Sc4PtAgAu2 in R-3m by r2SCAN => 3d-projected electron count per Sc site in the occupied bands 1.8, mean energy of the filled scandium 3d states measured from the Fermi level -2.40 eV, 5d-projected electron count per Pt site in the occupied bands 9.0, mean energy of the filled platinum 5d states measured from the Fermi level -3.72 eV, 4d-projected electron count per Ag site in the occupied bands 9.8, mean energy of the filled silver 4d states measured from the Fermi level -5.27 eV
Ba2MgSbO6 in Fm-3m by r2SCAN => reflectivity (450 nm) 7 %, reflectivity (550 nm) 5 %, reflectivity (633 nm) 2 %, reflectivity (650 nm) 2 %